Calculated properties

crystal & space group & system & method & remark & result \\
\hline
Pd2PtFeMn2 & P4mm & - & MACE-MPA-0 (machine-learned potential) & not the ground state & volume 14.8 Å³ per atom \\
In2Ba8Ge & C2/m & - & r²SCAN & - & magnetisation 0.046 T; spin polarisation at Fermi level 85 % \\
Ti5Sb3S & P63/mcm & - & r²SCAN & - & interband ε2 (0.5 eV) 68; interband ε2 (0.75 eV) 53; interband ε2 (1 eV) 44; interband ε2 (1.25 eV) 28; interband ε2 (1.5 eV) 22; interband ε2 (2 eV) 17 \\
cubic perovskite FeBaO3 & - & - & r²SCAN & - & mean spins with what they induce (Fe) 3.99 μB \\
rhombohedral TaLiO3 & - & vacancy-mediated O self-diffusion, 2+ charge state & r²SCAN & not checked against measurements & migration barrier (one hop, over the third shortest distance, 2.83 Å) 0.96 eV \\
Sc3AsO6 & P21/c & - & r²SCAN+rVV10 & - & volume 12.4 Å³ per atom \\
P-3m1 MgBr2(0001) on Fm-3m CaO(100) & - & - & r²SCAN+rVV10 with HSE06 band edges & - & valence offset (film less substrate) -2.97 eV; conduction offset (film less substrate) -2.82 eV \\
monoclinic HfO2 & - & Ca-Lu pair (Ca_Hf–Lu_Hf) & HSE & the host may rearrange around Ca_Hf–Lu_Hf(+2); the host may rearrange around Ca_Hf(0) & binding energy (positive if they attract) (Fermi level at the host's own trapped hole's level) 1.02 eV \\
Ca2Ag6In & P-3m1 & - & r²SCAN & - & states at the Fermi level per eV per atom of its element (Ca 3d) 0.49; states at the Fermi level per eV per atom of its element (Ag 4d) 0.042; states at the Fermi level per eV per atom of its element (In 5s) 0.086; states at the Fermi level per eV per atom of its element (In 5p) 0.50 \\
Bi2Ba4O & I4mm & evaluated at temperature T = 300 K & r²SCAN+rVV10 & - & lattice thermal conductivity (a) 1.6 W/(m K); lattice thermal conductivity (b) 1.6 W/(m K); lattice thermal conductivity (c) 0.79 W/(m K) \\
MgRb2GeTe4 & I-42m & - & HSE & - & calculated band gap 1.62 eV \\
Co3Ni3Cu & Cm & - & r²SCAN & - & mean distance from the Ni site to its 12 nearest neighbours 2.475 Å \\
IrV2N & R3m & - & r²SCAN & - & plasma frequency 4.65 eV; rms Fermi velocity 3.62 ×10⁵ m/s; resistivity times mean free path 8.88 ×10⁻¹⁶ Ω m²; lowest plasma frequency 3.31 eV; highest plasma frequency 5.19 eV; resistivity times mean free path along best axis 7.24 ×10⁻¹⁶ Ω m² \\
La3As2Te & P-3m1 & - & r²SCAN+rVV10 & - & bulk modulus 68 GPa \\
ordered ZrSe1.5Te0.5 & - & neutral Zr vacancy defect (next to 4 Se and 2 Te) in a sheet, 24-atom supercell & HISS+SOC & - & calculated widest gap near the Fermi level 1.639 eV; calculated gap between filled and empty levels 1.639 eV \\
ZnKP & P63/mmc & - & r²SCAN+SOC & - & valence spin splitting 0.00 meV; valence spin splitting coefficient α 0.00 eV Å; conduction spin splitting 0.00 meV; conduction spin splitting coefficient α 0.00 eV Å \\
orthorhombic SnLi4S4 & - & - & HSE & - & electronic permittivity 4.09; refractive index 2.02; birefringence 0.133; reflectance below the gap 0.115; electronic polarisability 21.6 Å³ per formula unit \\
CaPbHf2O6 & Imm2 & +3% biaxial strain in the (100) plane, other dimensions held & HSE06+BSE & - & refractive index at 589 nm with excitons 2.403 \\
Zn2Y3 & P4/mbm & - & r²SCAN & - & permittivity at 633 nm (ε1) -7.0; permittivity at 633 nm (ε2) 9.9 \\
IrRh5Mo2 & Amm2 & - & r²SCAN & - & resistivity times mean free path along worst axis 10.3 ×10⁻¹⁶ Ω m² \\
HfNa2Si2O7 & P-1 & substitutional Al on the Hf site & r²SCAN with HSE06 band edges & further charges may be stable & transition level above valence band (0/-1) 2.03 eV; transition level below conduction band (0/-1) 4.45 eV \\
SnAu3Ca & P4/nmm & - & r²SCAN & - & interband ε2 (0.5 eV) 57; interband ε2 (0.75 eV) 47; interband ε2 (1 eV) 47; interband ε2 (1.25 eV) 37; interband ε2 (1.5 eV) 23; interband ε2 (2 eV) 14 \\
PdCo2Zr2Hf5 & P4/mbm & - & r²SCAN & - & states at Fermi level with spin-orbit coupling 0.97 per eV per atom \\
Zn3Cu12Ge & P4/mmm & - & r²SCAN & - & unscreened plasma energy of free electrons 7.56 eV; least unscreened plasma energy over polarisations 7.11 eV; lowest plasmon 12.91 eV; plasmonic quality −ε1/ε2 at 633 nm 2.4; sunlight absorbed by an opaque piece 20 %; daylight through a 10 nm film 42 % \\
GaInCr4C2 & P-6m2 & - & r²SCAN & - & site moments (In) -0.08 μB; site moments (Ga) 0.10 μB \\
Pt2Si3(0001) [P63/mmc]/RbDyS2(0001) [R-3m] & - & - & r²SCAN+rVV10 & this method failed a lab check: work of separation & work of separation 0.37 J/m² \\
InSe(0001) [P63/mmc]/NaTmS2(0001) [R-3m] interface & - & - & r²SCAN+rVV10 with HSE06 band edges & 4f levels left out & valence offset (film less substrate) -1.21 eV; conduction offset (film less substrate) -3.25 eV \\
Al2Ga4Zn5 & C2/m & - & r²SCAN & - & plasma frequency 6.95 eV; rms Fermi velocity 10.0 ×10⁵ m/s; resistivity times mean free path 11.0 ×10⁻¹⁶ Ω m²; lowest plasma frequency 6.11 eV; highest plasma frequency 7.48 eV; resistivity times mean free path along best axis 9.98 ×10⁻¹⁶ Ω m² \\
SnCo5Sr12Si12O42 & P1 & - & r²SCAN+U & - & shear modulus 42 GPa; Young's modulus 109 GPa \\
MgCa2As2 & Cmc21 & electrons & r²SCAN+SOC & - & Seebeck coefficient at 600 K (doping 1e+18 per cm³) -504 μV/K; Seebeck coefficient at 600 K (doping 1e+19 per cm³) -309 μV/K; Seebeck coefficient at 600 K (doping 1e+20 per cm³) -135 μV/K; Seebeck coefficient at 600 K (doping 1e+21 per cm³) -59 μV/K \\
NaV2O4 & C2/c & - & PBE+U & - & energy of formation -2.37 eV per atom \\
PbS2 & I4/mcm & - & r²SCAN & - & bulk over shear modulus 2.34; longitudinal sound speed 3.79 km/s; transverse sound speed 1.97 km/s; mean sound speed 2.21 km/s; Debye temperature 229 K; minimum lattice thermal conductivity 0.52 W/(m K) \\